Calculated properties

With DFT-r2SCAN, we obtain for amorphous Mo0.62B0.28Si0.1 (remark: a learned potential made the glass) a vibrational contribution to the entropy at 300 K of 2.84 k_B per atom and a ZPVE of 54.6 meV/atom.
Calculations on InRu2Ta (Fm-3m) with PBEsol+DMFT yield an electronic specific heat coefficient of 0.704 mJ/(mol K²).
Calculations on CoPd2Ni9 (P4/mmm) with PBEsol+DMFT yield an electronic specific heat coefficient of 272.5 mJ/(mol K²).
With DFT-r2SCAN, we obtain for ZnVZr2N (P4/mmm) an E_hull of 45 meV/atom, an energy of cohesion of 5.36 eV per atom, an electronic density of states at the Fermi level N(EF) of 0.16 per eV per atom, a bare Sommerfeld coefficient of 1.85 mJ/(mol K²) and a ρ_calc of 6.61 g/cm3.
With DFT-r2SCAN, we obtain for Zn3PtMg4 (P4/mmm) an E_hull of 100 meV/atom, an energy of cohesion of 2.41 eV per atom, an electronic density of states at the Fermi level N(EF) of 0.31 per eV per atom, a bare Sommerfeld coefficient of 5.76 mJ/(mol K²), a ρ_calc of 6.02 g/cm3 and an E_form (SOC) of -0.284 eV per atom.
Calculations on Al2GaTi (I4/mmm) (in the ZrGaAl2 lattice) with PBEsol+DMFT yield an electronic specific heat coefficient of 4.372 mJ/(mol K²).
Calculations on Ba3In2Sn2 (Immm) with DFT-r2SCAN yield an E_hull of 18 meV/atom, an energy of cohesion of 3.24 eV per atom, an electronic density of states at the Fermi level N(EF) of 0.35 per eV per atom, a bare Sommerfeld coefficient of 5.81 mJ/(mol K²), a ρ_calc of 5.42 g/cm3 and an E_form (SOC) of -0.751 eV per atom.
Calculations on InNi2Dy2 (Cmmm) with DFT-r2SCAN yield an E_hull of 0.0 meV/atom, an electronic density of states at the Fermi level N(EF) of 0.53 per eV per atom, a bare Sommerfeld coefficient of 6.20 mJ/(mol K²) and a ρ_calc of 9.24 g/cm3.